Computed values

* tetragonal lanthanum vanadate, La self-interstitial (Laᵢ), in the growth that favours it most: r²SCAN with HSE06 band edges (remark: further charges may be stable) E_form at the VBM (q = +3) -6.57 eV, E_form at the VBM (q = +2) -3.55 eV, E_form at the VBM (q = +1) 0.52 eV
* Na₂TlSbBr₆ in R3: r²SCAN shifted to the HSE06 gap + SOC n∞ 2.10, high-frequency dielectric constant 4.40, index of refraction at 589 nm 2.24, birefringence in the long-wavelength limit 0.003, birefringence at a wavelength of 589 nm 0.006, Abbe's number 8.6
* Rb₂BaCu₂H₆ in C2/m: r2SCAN meta-GGA energy above the convex hull 92 meV/atom, cohesive energy per atom 2.53 eV per atom, density 3.54 g/cm³
* VAlF₅ in Immm: r2SCAN meta-GGA V/N 12 Å³/atom
* Ba₂AuScO₆ in Fm3̄m, at 300 K: r2SCAN meta-GGA size of cubic forces relative to harmonic forces in per cent for classical thermal motion 15, Γ_4ph as a percentage of Γ_total for heat-carrying phonons 7, coherence contribution to lattice thermal conductivity in percent 3
* Ag₂SnSbS₄ in Pmn2₁: r²SCAN+rVV10 dNN(Sb–S) 2.51 angstrom, dNN(Ag–S) 2.69 angstrom, dNN(Sn–S) 2.71 angstrom
* Cs₃Np₃ZrS₈ in R3̄m: r²SCAN+rVV10 E_f -1.9 eV per atom
* Ni6In2N in Fm-3m, (111) surface, 4.3 Å film: N12 vacuum work function 4.4 eV